First-principles data

| Crystal | Symmetry | experiment | Method | Direction-averaged CLTE at 300 K [ppm/°C] | Grüneisen parameter at 300 K | Cp at 300 K [J/(mol K)] | 298.15 K entropy [J/(mol K)] |
|---|---|---|---|---|---|---|---|
| B₈Sc₃Y | #191 | - | DFT (PBEsol) | 5.833 | 1.247 | 202.3 | 146.5 |
| CsCl-type AuMg | - | heat capacity 49.8 J/(mol K) (290 to 373 K, mean over 17-100 C) | DFT (PBEsol) | 19.08 | 2.336 | 49.48 | 81.60 |